Calculations on Mn₄W₂GeSi [P4/mmm, tetragonal] with DFT (r2SCAN) yield a volume of the conventional unit cell of 98.12 Å³ and a number of formula units Z of 1.